Simulation summary

Li at an interstitial site (Liᵢ) in In₃AlN₄ (space group Cm) was studied in r²SCAN (remark: may include the filling of a band), where its interstitial lithium binding energy equals -0.19 eV and its single-Li insertion potential equals -0.19 V.

Within r²SCAN, Li at an interstitial site (Liᵢ) in La₂AgIn₈ (space group P4/mmm) is found to have an interstitial lithium binding energy of 0.53 eV, a single-Li insertion potential of 0.53 V, a volume change on inserting one Li atom of 13.9 Å^3 and a Li-induced change in net cell magnetic moment (one atom added) of 0.00 Bohr magnetons.